Calculated properties

CsWOF₅ (P1, #1) by HSE06+D3 → net magnetic moment μ 0.00 μB/atom
PaRu2Ga (Fm-3m) by r2SCAN → net magnetic moment μ 0.00 μB/atom
ScRu2 (P63/mmc) by r2SCAN → net magnetic moment μ 0.00 μB/atom
La₅Fe₃O₁₂ (P1, #1) by PBE → net magnetic moment μ 0.25 μB/atom
TaPb (P4/mmm, #123) by r²SCAN+rVV10 → net magnetic moment μ 0.00 μB/atom
MgHF (Pmn2₁, #31) by r²SCAN+rVV10 → net magnetic moment μ 0.00 μB/atom
CsK2As7 (R3) by r2SCAN → net magnetic moment μ 0.00 μB/atom
LuMn₅Te₈ (P3m1, #156) by r²SCAN+rVV10 → net magnetic moment μ 0.00 μB/atom
ThTe₃ (thorium tritelluride) (P2₁/m, #11) by r²SCAN+rVV10 → net magnetic moment μ 0.00 μB/atom
TaMn (Pm3̄m, #221) by PBE → net magnetic moment μ 0.00 μB/atom
trigonal potassium hexafluorogermanate by r²SCAN+rVV10 → net magnetic moment μ 0.00 μB/atom
ordered Cd₀.₅Zn₀.₅ (R3̄m, #166) by PBEsol → net magnetic moment μ 0.00 μB/atom
LiNi₂Ga (Fm3̄m, #225) by r2SCAN → net magnetic moment μ 0.09 μB/atom
Na₃AsS₃ (sodium thioarsenite) (P2₁3, #198) by r²SCAN+rVV10 → net magnetic moment μ 0.00 μB/atom
TlCuHg₂Te₄ (I4̄, #82) by r2SCAN → net magnetic moment μ 0.00 μB/atom
Cs3NaTe (Cmc21) by PBE → net magnetic moment μ 0.00 μB/atom
FeAl₃O₆ (Pna2₁, #33) by r²SCAN+U → net magnetic moment μ 0.00 μB/atom
SrMgGe (P4/nmm, #129) by r²SCAN+rVV10 → net magnetic moment μ 0.00 μB/atom
LuNiCdIn₄ (P4/mmm, #123) by r2SCAN → net magnetic moment μ 0.00 μB/atom
RbInS2 (I-42d) by r2SCAN → net magnetic moment μ 0.00 μB/atom
Cs6PtS2 (P-62m) by r²SCAN+rVV10 → net magnetic moment μ 0.00 μB/atom
KCuTe (I4/mmm) by PBE → net magnetic moment μ 0.00 μB/atom
ilmenite-type LiTaO3 (R-3) by PBE0 → net magnetic moment μ 0.00 μB/atom
Ga2AlN3 (Cmc21) by r2SCAN → net magnetic moment μ 0.00 μB/atom
BaNdGaO₄ (P2₁2₁2₁, #19) by r2SCAN (remark: 4f moments left out) → net magnetic moment μ 0.00 μB/atom
K₂AgSb (P6₃/mmc, #194) by r²SCAN+rVV10 → net magnetic moment μ 0.00 μB/atom
HCl (hydrogen chloride) (R3, #146) by r²SCAN+rVV10 → net magnetic moment μ 0.00 μB/atom
Li₄ZnO₃ (Pmn2₁, #31) by r²SCAN+rVV10 → net magnetic moment μ 0.00 μB/atom
h-ScMnO₃ by PBE+U → net magnetic moment μ 0.00 μB/atom
Ti2MoB4 (Pmm2) by r2SCAN → net magnetic moment μ 0.00 μB/atom
rhombohedral BaTiO3 (R3m) by r²SCAN+rVV10 → net magnetic moment μ 0.00 μB/atom
FeIF (P4₂/mmc, #131) by r²SCAN+U → net magnetic moment μ 0.00 μB/atom